DFT results

Crystal	Space group	System	Theory	Result
CrC	Fm-3m	-3% biaxial strain in the (001) plane, other dimensions held	WC	electronic density of states near the Fermi level (within about 0.2 eV) 0.961 states/eV per atom; average electron speed at the Fermi level 3.382 10⁵ m/s; largest local spin magnetic moment μ_spin 0.000 μB
monoclinic CuAl(001) on a cubic KMnF3(100) substrate	-	-	r2SCAN+rVV10	shortest nearest-neighbor distance across the interface 1.83 Å; interface dipole Δ 1.39 eV
InSe(0001) (P63/mmc)/tetragonal ZnP2(001) interface	-	-	r2SCAN+rVV10 with HSE06 band edges	valence-band edge of InSe above that of ZnP2 -0.52 eV; conduction-band edge of InSe above that of ZnP2 -1.52 eV
TlHgBr3 (thallium mercury bromide)	P21/m, monoclinic	-	r2SCAN+rVV10	theoretical band gap E_g 2.28 eV